Compound  Space group  Method  Result
IrCuAl₂  Cmme  SevenNet-l3i5 (machine-learned potential)  cell volume V 217.3 Å³; number of formula units Z 4
Zr₂Nb₆C₇  Fm3̄m  DFT (r2SCAN)  cell volume V 742.8 Å³; number of formula units Z 4
Na₂ZnSiTe₄  I4̄  r²SCAN+rVV10  cell volume V 510.2 Å³; number of formula units Z 2
LiAlO₂  I4̄2d  DFT (r2SCAN)  cell volume V (Z = 4) 161.0 Å³